First-principles data

## AgIn2S3I in Cm
TASK results
average electron effective mass: 0.30 m0

## KLiScCl5 in C2/c
r2SCAN+rVV10 results
average electron effective mass: 3.00 m0

## CaMo2O4 in Cm, monoclinic
r2SCAN+U results
average electron effective mass: 5.20 m0

## IrN2 in P21/c
DFT (r2SCAN) results
average electron effective mass: 1.60 m0

## C14H16N2OS in P2_1, monoclinic
r2SCAN+rVV10 results
average electron effective mass: 23.00 m0

## PbI2 in Pnma
DFT (r2SCAN) results
average electron effective mass: 0.38 m0

## CrF6KMn in P-31c, trigonal
r2SCAN+U results
average electron effective mass: 26.00 m0

## C18H19NO2 in P-1, triclinic
r2SCAN+rVV10 results
average electron effective mass: 14.00 m0

## As2HgNa2Rb2 in R-3m, rhombohedral
r2SCAN+rVV10 results
average electron effective mass: 0.27 m0

## Ca2Hf7O16 in R-3
DFT (r2SCAN) results
average electron effective mass: 4.70 m0

## Cd3SeTe3Zn in Cm, monoclinic
DFT-PBEsol results
average electron effective mass: 0.05 m0

## KNaCmF6 in P-3
DFT (r2SCAN) results
average electron effective mass: 9.60 m0

## B2CdO6Pb in R-3, rhombohedral
r2SCAN+rVV10 results
average electron effective mass: 0.51 m0

## Al2GaInSb4 in I-4, tetragonal
DFT (r2SCAN) results
remark: doubtful
average electron effective mass: 0.16 m0

## CoNpS3Tl in Cmcm, orthorhombic
DFT (r2SCAN) results
average electron effective mass: 3.60 m0

## AcCl8Fe2 in P-1, triclinic
r2SCAN+U+rVV10 results
average electron effective mass: 33.00 m0

## Er2O11Te4 in C2/c, monoclinic
DFT (r2SCAN) results
average electron effective mass: 2.40 m0

## BaCl6Os in R-3m, rhombohedral
r2SCAN+rVV10 results
average electron effective mass: 7.40 m0

## wurtzite MgS
GLLB-SC results
average electron effective mass: 0.31 m0

## Ag2BaS4Si in I222, orthorhombic
DFT (r2SCAN) results
average electron effective mass: 0.28 m0

## I6K2Te in I4/m, tetragonal, fixed K2TeAt6 cell
DFT-PBEsol results
average electron effective mass: 0.62 m0

## BaO3Sb in C2/m, monoclinic
DFT-PBEsol results
remark: doubtful
average electron effective mass: 0.27 m0

## Al2B28Y in P1, triclinic
DFT (r2SCAN) results
average electron effective mass: 0.64 m0

## CuScTe2 in P-42_1m, tetragonal
DFT (r2SCAN) results
average electron effective mass: 0.46 m0

## C6H4Cl2MnN2 in P2_1/c, monoclinic
r2SCAN+rVV10 results
average electron effective mass: 2.70 m0

## DyO8PmV2 in I-4m2, tetragonal
DFT (r2SCAN) results
average electron effective mass: 1.20 m0

## Al5CuTe8 in P-42m, tetragonal
r2SCAN+rVV10 results
average electron effective mass: 0.48 m0

## NaAg3HfTe4 in P-43m, +1.6% uniaxial strain along [001]
DFT (r2SCAN) results
average electron effective mass: 1.48 m0

## NaPaRb2Se4 in P2/m, monoclinic
r2SCAN+rVV10 results
average electron effective mass: 8.90 m0

## Al4AsGa3P6 in R3m, rhombohedral
BEEF-vdW results
average electron effective mass: 0.37 m0

## BrF6Na in C2/m, monoclinic
r2SCAN+rVV10 results
average electron effective mass: 4.30 m0

## AuClCs4I2 in P2/m, monoclinic
DFT-PBEsol results
remark: doubtful
average electron effective mass: 0.56 m0